{"compound": "β-SiC", "system": "silicon on the carbon site", "method": "DD-RSH-CAM", "remark": "further charges may be stable", "luminescence band width at room temperature for capture of an electron by the defect with charge +1 [eV]": 0.45}